{"formula": "Cu2ZnSiTeS3", "sg": "Cm", "case": "(010) surface, ending in S over Cu", "xc": "r²SCAN", "calculated band gap energy at the crystal face [eV]": 1.17}
{"formula": "ordered MgTe0.25Se0.5S0.25(114)", "sg": "P-4m2, No. 115", "case": "Mg2Se termination above TeS", "xc": "r²SCAN+rVV10", "calculated band gap energy at the crystal face [eV]": 2.55}
{"formula": "NiMg4O5(31-2)", "sg": "C2/m, No. 12", "case": "NiMg4O5 termination above NiMg4O5", "xc": "r²SCAN+U", "calculated band gap energy at the crystal face [eV]": 3.29}
{"formula": "NpOI(001)", "sg": "P4/nmm, No. 129", "case": "I termination above Np", "xc": "r²SCAN+rVV10", "calculated band gap energy at the crystal face [eV]": 1.35}
{"formula": "AgYSe2(010)", "sg": "P212121, No. 19", "case": "Se termination above Se and YAg", "xc": "r²SCAN", "calculated band gap energy at the crystal face [eV]": 1.57}
{"formula": "Ba3Se4I2", "sg": "C2/c", "case": "(110) surface, ending in I over Se", "xc": "r²SCAN+rVV10", "calculated band gap energy at the crystal face [eV]": 0.00}
{"formula": "perovskite CrYO3(001)", "case": "O termination above 2 O and Y", "xc": "r²SCAN+U", "calculated band gap energy at the crystal face [eV]": 2.15}
{"formula": "CaZn2N2", "sg": "P-3m1", "case": "(0001) surface, ending in Zn over N", "xc": "r²SCAN", "calculated band gap energy at the crystal face [eV]": 1.13}
{"formula": "Ti2Ag2P2S11(101)", "sg": "Pnma, No. 62", "case": "2 S termination above AgS3", "xc": "r²SCAN+rVV10", "calculated band gap energy at the crystal face [eV]": 0.55}
{"formula": "Ba2Nb6O21Te2(20-1)", "sg": "C2/m, No. 12", "case": "half a layer of O termination above 3 O", "xc": "r²SCAN", "calculated band gap energy at the crystal face [eV]": 2.63}
{"formula": "ScIn(PO4)2", "sg": "I-4m2", "case": "(100) surface, ending in 2 O over ScInP2O4", "xc": "r²SCAN", "calculated band gap energy at the crystal face [eV]": 4.27}